ZnPbSSe [P6₃mc, no. 186] by r2SCAN → volume of the unit cell 205.8 Å³, number of atoms in the cell 8
VSiC2 [R3m] by r2SCAN → volume of the conventional unit cell (hexagonal axes, Z = 3) 131.1 Å³, volume per atom 10.93 Å³
ZnSiAsP [I2₁2₁2₁, no. 24] by r2SCAN → unit cell volume (16 atoms) 322.4 Å³
CoLiNa₂F₆ [I4/m, no. 87] by r²SCAN+U → cell volume V (Z = 2) 210.4 Å³, volume per atom 10.52 Å³